Ga2In6Mg (Immm, orthorhombic) by DFT-r2SCAN -> shortest In–Ga bond length 2.89 angstrom, distance between nearest magnesium atoms 3.10 angstrom
SnAsS3 (C2/m) by evGW0@r²SCAN -> absorption edge at α = 10 μm⁻¹ 2.567 eV, R(589 nm) 30.57 %, n at 589 nm 3.473, imaginary part of the refractive index at 193 nm 2.008
V5CrGa2 (P-4m2) by DFT-r2SCAN -> slope of ln(magnetic moment) vs. ln(volume) 2.46, bulk modulus B 128 GPa
junction between In0.0625Al0.25Ga0.6875As and In0.25Ga0.75As0.3125P0.6875, (001) orientation, at the in-plane lattice constant of GaAs by HSE06+SOC -> conduction-band offset (second layer minus the first layer) 0.009 eV, valence-band offset (first layer minus the second layer) 0.151 eV, computed bandgap of the first layer 1.548 eV, computed bandgap of the second layer 1.708 eV
Al16Pd7Sc6 (Fm-3m, cubic) by DFT-r2SCAN -> magnetic moment per atom 0.12 Bohr magnetons per atom
GaHf2N (R-3m, rhombohedral), (11-20) surface, d_slab = 4.8 Å by DFT-HSE06 (remark: doubtful: it includes the strain energy of another functional's geometry) -> E_surf 1.99 J m-2
Zn5Ba2O7 (Cmc2_1, orthorhombic) by DFT-r2SCAN -> D_calc 6.19 g/cc, formation energy with respect to competing phases 35 meV/atom, atomisation energy per atom 4.20 eV per atom
RuFeSi2 (Pmma, orthorhombic), 57Fe Mössbauer spectrum by DFT-r2SCAN -> isomeric shift of Fe referred to alpha iron 0.28 mm/s, Mössbauer quadrupole splitting of iron 0.32 mm/s, electric field gradient (EFG) Vzz at iron nuclei 1.86 ×10²¹ V/m², asymmetry parameter of the electric field gradient at Fe 0.38
a-Si0.92La0.08O0.52N0.96 by r²SCAN+rVV10 (remark: a learned potential made the glass; this method failed its lab check; its conductivities tend to be low) -> κ at 300 K in the Allen-Feldman model 1.09 W m-1 K-1, heat diffusivity at 300 K 0.548 mm²/s
NiRh5Ta2 (Pbam, orthorhombic), platinum atom occupying a nickel lattice site (PtNi), on 1 of 4 sublattice sites by PET-OMat-S (machine-learned potential) -> energy of substitution -0.63 eV
a-Al0.4286N0.1429O0.4286, antisite oxygen on the nitrogen site (ON), mean of the individual site values, EF at the valence band top, Δμ = 0 relative to the O2 and N2 molecules by DFT-HSE06 (remark: this method failed its lab check in oxides; a learned potential made the glass) -> formation energy in charge state +1 -5.63 eV
C8H10CuN8O6 (P-1, triclinic) by r²SCAN+rVV10 -> density of states effective mass for electrons 16 mₑ, Nc at 300 K 1.6e+21 cm⁻³, gap to the next-higher conduction band in the same spin channel 1.48 eV, energy of the opposite-spin conduction band minimum above the CBM 1.48 eV, mh 39 mₑ, density-of-states mass md* for holes 13 mₑ